Computed values

Crystal & Symmetry & Functional & Result \\
\hline
hexagonal KNi$_4$Sc$_{16}$Ge$_4$Te$_{16}$ & P$\bar{6}$m2 & r²SCAN+rVV10 & volume of the unit cell 1082 Å³; number of atoms in the cell 41; volume per atom 26.39 Å³ \\
cubic V$_3$InN & Pm$\bar{3}$m & r2SCAN & cell volume V (Z = 1) 64.61 Å³ \\